Computed values

r2SCAN meta-GGA run on MnAl2Si in P63/mmc, (10-11) surface, terminated by Al over AlSi finished: direction-averaged surface stress (tensile positive) = 1.4 N/m
r2SCAN meta-GGA run on La2Zr2O5Se2 in I4/mmm, (001) surface, terminated by Se over La finished: direction-averaged surface stress (tensile positive) = 1.4 N/m
r2SCAN meta-GGA run on Sr2CuInO3S in P4/nmm, (102) surface, terminated by O over In, SrO and Cu finished: direction-averaged surface stress (tensile positive) = 1.4 N/m
r2SCAN meta-GGA run on Gd2GeO5 in Pnma, (210) surface, terminated by 3 O over 2 O finished: direction-averaged surface stress (tensile positive) = 2.1 N/m